DFT results

Formula, Symmetry, Functional, Remark, Result
GdIBr, R3m, DFT-r2SCAN, -, "unit cell volume (hexagonal axes, Z = 3) 314.8 Å³; volume per atom 34.98 Å³"
C18H20O4, P-1, r2SCAN+rVV10, -, unit cell volume (Z = 1) 348.6 Å³
Rh5Pt12Ag, C2/m, DFT-r2SCAN, -, unit-cell volume (Z = 2) 541.4 Å³
AgIn2H7, R-3m, vdW-DF-cx, -, conventional cell volume (hexagonal axes) 335.6 Å³; number of atoms in the cell 30
In2AlN3, Imm2, DFT-PBEsol, -, cell volume 163.2 Å³; number of formula units Z 2
Ag5Li3, P4/mmm, DFT-PBEsol, -, unit cell volume 135.7 Å³; number of formula units Z 1
3R-AgAlO2, -, PET-OMat-S+D3(BJ) (machine-learned potential), -, unit cell volume (hexagonal axes) 132.6 Å³; number of formula units Z 3
body-centered cubic Au, -, DFT-PBE, -, cell volume (2 atoms) 35.92 Å³
InScAl2Se6, Cm, MACE-MPA-0+D3(BJ) (machine-learned potential), -, unit cell volume 473.6 Å³; number of atoms in the cell 20
C14 MgZn2, -, r2SCAN+rVV10, -, volume of the conventional unit cell 190.0 Å³; number of formula units Z 4
Co3Te2Se2, C2/m, DFT-r2SCAN, -, cell volume 261.4 Å³; number of atoms in the cell 14
NaAsSe2, R-3m, PBE+D3(BJ), -, "conventional cell volume (hexagonal axes, Z = 3) 268.8 Å³"
Mg2In2S5, P-3m1, rev-vdW-DF2, -, cell volume V 202.4 Å³; number of formula units Z 1
BaB4O7, Ama2, DFT-r2SCAN, -, conventional cell volume (48 atoms) 624.5 Å³
Mn3SnAs, R-3m, DFT-PBE, not the ground state, "conventional cell volume (hexagonal axes, 15 atoms) 278.4 Å³"
Zr2S5, R-3m, r2SCAN+rVV10, -, "conventional cell volume (hexagonal axes, 42 atoms) 996.7 Å³; volume per atom 23.73 Å³"
HfZrTi2NbN5, Imm2, DFT-PBEsol, -, unit cell volume 210.4 Å³; number of formula units Z 2
WZ InP, -, CHGNet 0.3.0 (machine-learned potential), -, cell volume V 105.7 Å³; number of atoms in the cell 4
Ti2SSeTe2, P3m1, rVV10, -, cell volume 149.4 Å³; number of formula units Z 1
Al4As3Bi, P-43m, PBEsol+D3(BJ), -, cell volume V (Z = 1) 194.1 Å³; volume per atom 24.26 Å³
LiCaIn2, F-43m, PET-MAD-S 1.6 (machine-learned potential), -, cell volume (16 atoms) 381.0 Å³
UFeNiSi2, P4/nmm, DFT-r2SCAN, -, conventional cell volume 147.1 Å³; number of formula units Z 2
NaFe4Sb12, P2/m, DFT-r2SCAN, -, conventional cell volume 417.7 Å³; number of atoms in the cell 17
IrV2O5, Cc, r2SCAN+U, -, unit cell volume (32 atoms) 336.3 Å³
GaInO2, R-3m, DFT-r2SCAN, -, volume of the conventional unit cell (hexagonal axes) 170.4 Å³; number of formula units Z 3
PbTiS3, R3m, DFT (LDA), -, "cell volume V (hexagonal axes, 15 atoms) 304.9 Å³"
SiGe3O8, P2, SevenNet-0+D3(BJ) (machine-learned potential), -, unit-cell volume (12 atoms) 107.1 Å³
Ga4PN3, R3m, DFT-r2SCAN, -, unit cell volume (hexagonal axes) 320.0 Å³; number of formula units Z 3
YOF, P4/nmm, DFT-PBEsol, -, volume of the conventional unit cell 68.63 Å³; number of atoms in the cell 6
BaSnS2, P21/c, revPBE, -, conventional cell volume (Z = 4) 514.6 Å³
Zn4P2BrCl, I-4, DFT-r2SCAN, -, cell volume (16 atoms) 363.0 Å³; volume per atom 22.69 Å³
WTiS3Te, P3m1, PBE+D3(BJ), -, volume of the unit cell (Z = 1) 115.3 Å³